First-principles data

RuAu3Al4 (P4/mmm) by PBEsol+DMFT → γ 8.600 mJ/(mol K²)
Ti2SSeTe2 (P3m1), on the lattice of Hf2SSeTe2 by PBEsol+DMFT → γ 3.696 mJ/(mol K²)
RhIr3 (Cmmm) by PBEsol+DMFT → γ 10.456 mJ/(mol K²)
TiCo7 (Fm-3m), -2.25% biaxial strain in the (001) plane, other dimensions held by PBEsol+DMFT → γ 41.800 mJ/(mol K²)
CoRhSb4 (Pc) by PBEsol+DMFT → γ 1.776 mJ/(mol K²)
WCoFe6 (Fmmm) by PBEsol+DMFT → γ 57.200 mJ/(mol K²)
ZrNbGa (P4/nmm) by PBEsol+DMFT → γ 5.877 mJ/(mol K²)
VSiO2 (R-3m) by PBEsol+DMFT → γ 11.192 mJ/(mol K²)
Y2FeGa6, (111) film, about 15 Å thick (on the ordered crystal's own axes), with Al for the outermost Ga by PBEsol+DMFT (remark: doubtful: the result may have an error that comes from the set-up or the analysis) → γ 43.632 mJ/(mol K²)
Ti2SnN (P63/mmc), (0001) biaxial strain, ε = -1% by PBEsol+DMFT → γ 10.416 mJ/(mol K²)
C11b Cr2Al (I4/mmm) by PBEsol+DMFT → γ 9.819 mJ/(mol K²)
TaCo (Pm-3m), (001)-plane biaxial strain: -3%, cell clamped out of plane by PBEsol+DMFT (remark: not the ground state) → γ 10.548 mJ/(mol K²)
GdFeSi (P4/nmm) by PBEsol+DMFT → γ 9.642 mJ/(mol K²)
K2MgCoH6 (P-3m1) by PBEsol+DMFT → γ 9.07 mJ/(mol K²)
Ni2AgIn2, film with its surfaces parallel to the (0001) planes, thickness ≈ 10 Å, indices referred to the ordered cell, Al substituted for the outermost In by PBEsol+DMFT → γ 7.510 mJ/(mol K²)
Cu2CoS3 (Pmmn), +1% uniaxial strain along [001], other dimensions held by PBEsol+DMFT → γ 7.296 mJ/(mol K²)
PdAu2 (11-20) (R-3m), film thickness 5.7 Å by PBEsol+DMFT (remark: doubtful: the k-mesh, or the interpolation on it, may be too coarse) → γ 4.533 mJ/(mol K²)
TiMoGe2Si2 (Amm2), -2% uniaxial strain along [001] by PBEsol+DMFT → γ 6.078 mJ/(mol K²)
Pd2NiTe4 (110) (C2/m), film thickness 7.6 Å by PBEsol+DMFT → γ 10.465 mJ/(mol K²)
Hf4PtPd (P4/mmm), (001) biaxial strain, ε = +1.5% by PBEsol+DMFT → γ 7.902 mJ/(mol K²)
Hf4Zr4Ir4CoNi3 (P-43m) by PBEsol+DMFT → γ 45.87 mJ/(mol K²)
Ta5Fe (P4/mmm), (110) surface, 4.5 Å film by PBEsol+DMFT → γ 13.482 mJ/(mol K²)
Ni3Bi2Te2 (001) (C2/m), film thickness 11.5 Å by PBEsol+DMFT → γ 12.901 mJ/(mol K²)
Cr5Mn (Cmmm) by PBEsol+DMFT → γ 15.618 mJ/(mol K²)
Co2Al3RuCu2 (I4mm) by PBEsol+DMFT → γ 31.752 mJ/(mol K²)
MoVS4 (Cm) by PBEsol+DMFT → γ 7.338 mJ/(mol K²)
NbZrTa2Si2 (I4mm) by PBEsol+DMFT → γ 4.896 mJ/(mol K²)
TiFe2Al5 (I4/mmm) by PBEsol+DMFT → γ 103.44 mJ/(mol K²)
TaCo3 (100) (I4/mmm), film thickness 3.6 Å by PBEsol+DMFT → γ 33.580 mJ/(mol K²)
TiTa3 (P4/nmm) by PBEsol+DMFT → γ 17.432 mJ/(mol K²)
TiCo6Si5 (Cmmm) by PBEsol+DMFT → γ 42.62 mJ/(mol K²)
RhZn2Ga (0001) (P63/mmc), film thickness 4.0 Å by PBEsol+DMFT → γ 4.332 mJ/(mol K²)